DFT results

hexagonal SrErAl4 [P6/mmm] | r2SCAN meta-GGA | volume of the conventional unit cell (Z = 1) 141.5 Å³
hexagonal ScPtP [P-6m2] | DFT (PBEsol) | volume of the conventional unit cell 49.47 Å³ | number of atoms in the cell 3 | volume per atom 16.49 Å³
orthorhombic BaGaAlSe4 [I222] | HSEsol | volume of the conventional unit cell (Z = 2) 392.3 Å³
Nb3Au [Pm-3n] | DFT (PBEsol) | volume of the conventional unit cell (8 atoms) 138.6 Å³
cubic TaNiSi [F-43m] | PET-OMat-S (machine-learned potential) | volume of the conventional unit cell (Z = 4) 181.1 Å³ | volume per atom 15.09 Å³
Rb2NpF8 [I4/mmm] | r2SCAN+U | volume of the conventional unit cell (22 atoms) 483.1 Å³ | volume per atom 21.96 Å³
hexagonal LiCdAs [P6_3mc] | PBEsol+D3(BJ) | volume of the conventional unit cell (Z = 2) 113.8 Å³
tetragonal Si2GeC [P-4m2] | DFT (PBEsol) | volume of the conventional unit cell 59.68 Å³ | number of formula units Z 1 | volume per atom 14.92 Å³
tetragonal Sc2TcNi [P4/mmm] | r2SCAN meta-GGA | volume of the conventional unit cell 65.04 Å³ | number of atoms in the cell 4 | volume per atom 16.26 Å³
tetragonal Na2MgF4 [I4/mmm] | r2SCAN meta-GGA | volume of the conventional unit cell (Z = 2) 175.0 Å³
MgGaN [P4/nmm] | r2SCAN+D4 | volume of the conventional unit cell (Z = 2) 74.18 Å³
trigonal nickel tantalate (NiTa2O6) [P321] | r2SCAN+U | volume of the conventional unit cell (Z = 3) 295.9 Å³ | volume per atom 10.96 Å³
rhombohedral La6RuRhIr2 [R3] | r2SCAN meta-GGA | volume of the conventional unit cell (hexagonal axes, 30 atoms) 884.1 Å³
orthorhombic PtNi3 [Cmmm] | MEAM (force field) | volume of the conventional unit cell 97.04 Å³ | number of atoms in the cell 8
rhombohedral MoGeO2 [R-3m] | SevenNet-0 (machine-learned potential) (remark: doubtful: it relaxed to a cell whose proportions differ from the given one's by over 8%) | volume of the conventional unit cell (hexagonal axes, 12 atoms) 165.8 Å³
monoclinic Ti2Te [C2/m] | r2SCAN meta-GGA | volume of the conventional unit cell 496.6 Å³ | number of atoms in the cell 24
tetragonal LiCd2GaTe4 [I-42m] | HSE06 hybrid DFT | volume of the conventional unit cell (Z = 2) 523.0 Å³ | volume per atom 32.69 Å³
NaUZrSe4 [Imma] | r2SCAN+rVV10 | volume of the conventional unit cell 797.7 Å³ | number of formula units Z 4 | volume per atom 28.49 Å³
monoclinic NbMoCr3C2 [Cm] | PET-OMat-S (machine-learned potential) | volume of the conventional unit cell (Z = 2) 151.7 Å³ | volume per atom 10.84 Å³
rhombohedral BaIn2Sb2 [R-3m] | r2SCAN+rVV10 | volume of the conventional unit cell (hexagonal axes, 15 atoms) 529.7 Å³
σ-Ta2Al [P42/mnm] | BLYP | volume of the conventional unit cell 531.0 Å³ | number of atoms in the cell 30
monoclinic HfZrSn2O6 [Pc] | r2SCAN+rVV10 | volume of the conventional unit cell 307.2 Å³ | number of formula units Z 2
rhombohedral magnesium thioaluminate (MgAl2S4) [R-3m] | r2SCAN meta-GGA | volume of the conventional unit cell (hexagonal axes, 21 atoms) 442.7 Å³
hexagonal CaPd5 [P6/mmm] | r2SCAN meta-GGA | volume of the conventional unit cell 107.4 Å³ | number of formula units Z 1 | volume per atom 17.90 Å³
orthorhombic BaCS3 [Pnma] | r2SCAN+rVV10 | volume of the conventional unit cell (20 atoms) 489.4 Å³
Zr8AlIn [P4/m] | DFT (PBEsol) | volume of the conventional unit cell 214.0 Å³ | number of formula units Z 1
rhombohedral Sn5Si9 [R3m] | DFT (PBE) | volume of the conventional unit cell (hexagonal axes, Z = 3) 1073 Å³
Mn3Fe6Ga3Ge2 [Pmm2] | r2SCAN meta-GGA | volume of the conventional unit cell 359.5 Å³ | number of atoms in the cell 28
monoclinic PtAl [C2/m] | r2SCAN meta-GGA | volume of the conventional unit cell 116.9 Å³ | number of formula units Z 4
orthorhombic MgZnIn4Si2N8 [Amm2] | SevenNet-l3i5 (machine-learned potential) | volume of the conventional unit cell 423.8 Å³ | number of atoms in the cell 32 | volume per atom 13.24 Å³
zinc-blende CdSe [F-43m] | PBEsol+D3 | volume of the conventional unit cell 222.9 Å³ | number of atoms in the cell 8
tetragonal Zr2CuSb3 [P-4m2] | optB88-vdW | volume of the conventional unit cell (6 atoms) 134.8 Å³